Calculated properties

When YThFe4Ge2Si2 (P4/mmm) is calculated with r2SCAN, the cell volume V is 167.7 Å³ and the number of formula units Z is 1. We ran PBE on In (R-3m) and found that its cell volume V (hexagonal axes, 3 atoms) is 82.23 Å³ and its volume per atom is 27.41 Å³. When CuRh₂Mo (Pmmm) is calculated with r2SCAN+SOC, the cell volume V (Z = 1) is 54.57 Å³. When AlB₅O (C2/m) is calculated with MACE-MPA-0 (machine-learned potential), the cell volume V (Z = 4) is 240.2 Å³. When ZnK₂SiTe₄ (I4̄2m) is calculated with HSE06, the cell volume V is 520.0 Å³ and the number of formula units Z is 2. We ran PBEsol on BaAg2SnSe4 (I-42m) and found that its cell volume V is 436.1 Å³ and its number of atoms in the cell is 16. We ran MS-B86bl on AlWTa₂ (P4/mmm) and found that its cell volume V (Z = 1) is 66.77 Å³. We ran r2SCAN on AlMn₂LaMg (I4̄m2) (remark: doubtful: it relaxed to a cell whose proportions differ from the given one's by over 8%) and found that its cell volume V (10 atoms) is 224.3 Å³. We ran PBEsol on Sc₂MgGeO₆ (P3̄m1) and found that its cell volume V is 118.3 Å³ and its number of formula units Z is 1. When ferric oxide (R3̄c) is calculated with PBEsol, the cell volume V (hexagonal axes, Z = 6) is 253.9 Å³ and the volume per atom is 8.465 Å³. We ran r2SCAN+rVV10 on GaMg₂PN₄ (Pc) and found that its cell volume V is 175.2 Å³, its number of formula units Z is 2 and its volume per atom is 10.95 Å³. When PtBaAs₂O₅ (Pnma) is calculated with r2SCAN, the cell volume V is 653.4 Å³ and the number of formula units Z is 4. When Tl₂Hg₇ (P3̄1m) is calculated with r2SCAN+rVV10, the cell volume V is 234.1 Å³ and the number of atoms in the cell is 9. When silicon phosphide (C2/m) is calculated with rVV10, the cell volume V (24 atoms) is 502.8 Å³ and the volume per atom is 20.95 Å³. When V₂SnS₆ (C2/m) is calculated with rev-vdW-DF2, the cell volume V (18 atoms) is 346.8 Å³. When Al₃GaP₃As (P3m1) is calculated with r2SCAN, the cell volume V is 168.1 Å³ and the number of formula units Z is 1. When MgPb₄SeTe₄ (I4/mmm) is calculated with PBEsol, the cell volume V is 628.6 Å³ and the number of atoms in the cell is 20. We ran PET-OMat-S (machine-learned potential) on Sn₄CuFe₆ (R3̄m) and found that its cell volume V (hexagonal axes) is 522.1 Å³ and its number of formula units Z is 3. We ran PBEsol on Ir₆RuV (P4/mmm) and found that its cell volume V is 110.1 Å³ and its number of formula units Z is 1. We ran EAM (force field) on Al₅Ag₄Ni (P3m1) (remark: doubtful: it relaxed to a cell whose proportions differ from the given one's by over 8%) and found that its cell volume V is 163.5 Å³ and its number of atoms in the cell is 10. We ran r2SCAN on Al₄PAsSb₂ (P3m1) and found that its cell volume V (8 atoms) is 203.3 Å³. We ran PET-OMat-S (machine-learned potential) on InB₅P₃Sb₃ (P3m1) and found that its cell volume V is 216.7 Å³ and its number of atoms in the cell is 12. We ran r2SCAN+U on MnCuTeO₆ (C2) and found that its cell volume V is 193.3 Å³, its number of formula units Z is 2 and its volume per atom is 10.74 Å³. When ZrPt2In (Fm-3m) is calculated with PBEsol, the cell volume V is 284.1 Å³ and the number of formula units Z is 4. When ScInPbBr6 (P312) is calculated with PBEsol, the cell volume V (Z = 1) is 313.5 Å³. We ran r2SCAN on Sn₄GaNi₃La₂ (P4̄m2) and found that its cell volume V is 210.0 Å³ and its number of atoms in the cell is 10. When Te₂Se (C2) is calculated with r2SCAN+D3, the cell volume V (6 atoms) is 188.9 Å³. When Nb4SiCN2 (I4/mmm) is calculated with PET-MAD-S 1.6 (machine-learned potential), the cell volume V (16 atoms) is 200.6 Å³ and the volume per atom is 12.54 Å³. When LiCs₂SbBr₆ (Fm3̄m) is calculated with r2SCAN+rVV10, the cell volume V (Z = 4) is 1328 Å³. When Lu₂KSbTe₂ (P3̄m1) is calculated with r2SCAN, the cell volume V (Z = 1) is 193.3 Å³ and the volume per atom is 32.21 Å³. When AlGaCe₃Si₄ (Amm2) is calculated with r2SCAN, the cell volume V (18 atoms) is 383.4 Å³. We ran HSE06 on Nb2PdSi2 (Immm) and found that its cell volume V is 150.7 Å³ and its number of formula units Z is 2.